IrO3F (space group Imma) / r2SCAN+rVV10 (remark: the magnetic order is undecided) / magnetic moment: 0.20 μ_B/atom
Sc3PbBiTe (space group P63mc) / r2SCAN, intrinsic part, bands filled at 300 K / intrinsic spin Hall conductivity calculated with r²SCAN: -359 ħ/e S/cm / σ_SH (r2SCAN, spin ∥ spin current): 255 ħ/e S/cm